First-principles data

With r²SCAN, we obtain for O4Rb4Sn (P-1) a high-frequency relative permittivity of 2.81, an ionic contribution to the dielectric constant of 5.15, a RI of 1.68, a birefringence δ of 0.020, a normal-incidence reflectance below the band gap of 0.064 and an electronic polarizability αe of 18.3 Å³ per formula unit. Calculations on Ag2PdO2 (Immm) with HSE yield a high-frequency relative permittivity of 7.61, a RI of 2.76, a birefringence δ of 0.251, a normal-incidence reflectance below the band gap of 0.219 and an electronic polarizability αe of 11.2 Å³ per formula unit. Calculations on La4LiNiO8 (Cmmm) with HSE yield a high-frequency relative permittivity of 4.70, a RI of 2.17, a birefringence δ of 0.079, a normal-incidence reflectance below the band gap of 0.136 and an electronic polarizability αe of 24.0 Å³ per formula unit. With r²SCAN, we obtain for O2Sr (I4/mmm) a high-frequency relative permittivity of 3.10, an ionic contribution to the dielectric constant of 9.17, a RI of 1.76, a birefringence δ of 0.082, a normal-incidence reflectance below the band gap of 0.076 and an electronic polarizability αe of 4.11 Å³ per formula unit. Calculations on F4Pd (Fdd2) with HSE yield a high-frequency relative permittivity of 3.27, a RI of 1.81, a birefringence δ of 0.195, a normal-incidence reflectance below the band gap of 0.083 and an electronic polarizability αe of 6.44 Å³ per formula unit. With r²SCAN, we obtain for Au2F8Mg (P21/c) a high-frequency relative permittivity of 2.58, an ionic contribution to the dielectric constant of 1.68, a RI of 1.61, a birefringence δ of 0.182, a normal-incidence reflectance below the band gap of 0.054 and an electronic polarizability αe of 12.6 Å³ per formula unit. With r2SCAN and r2SCAN+rVV10, we obtain for Au2O10Se3 (Cmc21) a high-frequency relative permittivity of 4.35, an ionic contribution to the dielectric constant of 2.54, a RI of 2.09, a birefringence δ of 0.489, a normal-incidence reflectance below the band gap of 0.124 and an electronic polarizability αe of 27.4 Å³ per formula unit. Calculations on BiCaNSr2 (P4/mmm) with HSE yield a high-frequency relative permittivity of 9.27, a RI of 3.04, a birefringence δ of 0.178, a normal-incidence reflectance below the band gap of 0.256 and an electronic polarizability αe of 23.2 Å³ per formula unit.